PET-MAD-S 1.6+D3(BJ) (machine-learned potential) run on cubic perovskite CsCdF3 (Pm-3m) finished: ΔH_f = -2.77 eV atom⁻¹